Within r²SCAN, Rh2TaSi (rhodium tantalum silicide) [No. 63] is found to have a CIELAB lightness L* of 79, an a* of 1, a b* of 1 and a CIELAB chroma C* of 2.
Within r²SCAN, Ti6As2O [C2/m] is found to have a CIELAB lightness L* of 79, an a* of 0.00, a b* of 5 and a CIELAB chroma C* of 5.
the Y-Pt-Ag compound Y3PtAg2 [No. 164] was studied in r²SCAN, where its CIELAB lightness L* equals 72, its a* equals -3, its b* equals 19 and its CIELAB chroma C* equals 19.
the Mg-Ag compound Mg4Ag5 [No. 71] was studied in r²SCAN, where its CIELAB lightness L* equals 86, its a* equals 5, its b* equals -3 and its CIELAB chroma C* equals 6.
Within r²SCAN, LiCa2Pt4Si3 (lithium calcium platinum silicide) [No. 115] is found to have a CIELAB lightness L* of 78, an a* of 0.00, a b* of 6 and a CIELAB chroma C* of 6.
Within r²SCAN, the Ca-Pd-In compound CaPd2In2 [No. 129] is found to have a CIELAB lightness L* of 88, an a* of -5, a b* of 15 and a CIELAB chroma C* of 16.
Within r²SCAN+rVV10, RuSe2 (ruthenium selenide) [No. 12] is found to have a CIELAB lightness L* of 74, an a* of -2, a b* of 0.00 and a CIELAB chroma C* of 2.
Within r²SCAN+rVV10, the Ba-Sn-Bi compound Ba3Sn2Bi2 [No. 12] is found to have a CIELAB lightness L* of 71, an a* of -2, a b* of 2 and a CIELAB chroma C* of 3.
Within r²SCAN, CaLaS2 [P4/mmm] is found to have a CIELAB lightness L* of 38, an a* of -2, a b* of 11 and a CIELAB chroma C* of 11.
the Mg-Zn-In compound Mg3ZnIn12 [No. 123] was studied in r²SCAN, where its CIELAB lightness L* equals 97, its a* equals 0.00, its b* equals 0.00 and its CIELAB chroma C* equals 1.
Within r²SCAN, BaNiPdSb2 [I-4m2] is found to have a CIELAB lightness L* of 72, an a* of 4, a b* of 8 and a CIELAB chroma C* of 9.
the Rh-Al compound RhAl2 [No. 139] was studied in r²SCAN, where its CIELAB lightness L* equals 71, its a* equals 4, its b* equals -1 and its CIELAB chroma C* equals 4.
the Ti-Ru compound Ti4Ru [No. 166] was studied in r²SCAN, where its CIELAB lightness L* equals 80, its a* equals 0.00, its b* equals 0.00 and its CIELAB chroma C* equals 0.00.
Within r²SCAN, PtCu2Zn [Pmmn] is found to have a CIELAB lightness L* of 83, an a* of 0.00, a b* of 6 and a CIELAB chroma C* of 6.
Within r²SCAN, Y3Pd12Ag [P4/mmm] is found to have a CIELAB lightness L* of 74, an a* of -1, a b* of -7 and a CIELAB chroma C* of 7.
the La-Cu-Ag-Al compound La2Cu4AgAl3 [No. 115] was studied in r²SCAN, where its CIELAB lightness L* equals 80, its a* equals 4, its b* equals 4 and its CIELAB chroma C* equals 6.
Sc3C2Sb [No. 194] was studied in r²SCAN, where its CIELAB lightness L* equals 74, its a* equals -4, its b* equals 3 and its CIELAB chroma C* equals 5.
Within r²SCAN, Ni7AlSi2 (nickel aluminum silicide) [No. 139] is found to have a CIELAB lightness L* of 82, an a* of 0.00, a b* of 9 and a CIELAB chroma C* of 9.
Within r²SCAN, LuZrSb (lutetium zirconium antimonide) [No. 139] is found to have a CIELAB lightness L* of 71, an a* of -1, a b* of 0.00 and a CIELAB chroma C* of 1.
Within r²SCAN, Ba2Pt4AuGe3 (barium platinum gold germanide) [No. 115] is found to have a CIELAB lightness L* of 77, an a* of -7, a b* of 9 and a CIELAB chroma C* of 11.
the Sc-Ag-Zn compound Sc2Ag4Zn3 [No. 69] was studied in r²SCAN, where its CIELAB lightness L* equals 80, its a* equals 1, its b* equals 10 and its CIELAB chroma C* equals 10.
Within r²SCAN, the La-Pt-Zn compound LaPtZn [No. 62] is found to have a CIELAB lightness L* of 76, an a* of -1, a b* of 8 and a CIELAB chroma C* of 8.
the Ta-Ru-Ir-Pt compound TaRuIrPt [No. 47] was studied in r²SCAN, where its CIELAB lightness L* equals 82, its a* equals -2, its b* equals -1 and its CIELAB chroma C* equals 2.
the Sc-Ni-Ga compound ScNi4Ga2 [No. 69] was studied in r²SCAN, where its CIELAB lightness L* equals 74, its a* equals 1, its b* equals 4 and its CIELAB chroma C* equals 4.